Simulation summary

Zn$_3$TeSe$_2$ (Cc); r2SCAN+rVV10; conventional cell volume 581.3 Å³; number of formula units Z 4
NiRu (P4/nmm); mBEEF; unit-cell volume 47.62 Å³; number of formula units Z 2